DFT results

When Zn$_{2}$FeP$_{2}$O$_{8}$ (space group P-3, no. 147) is calculated with r2SCAN+U (remark: the magnetic order is undecided), the net moment per formula unit is 4.00 μB.

We ran r²SCAN on GdAg24AlRh6F48 (space group P-1) (remark: the magnetic order is undecided) and found that its net magnetic moment is 7.00 μB per formula unit.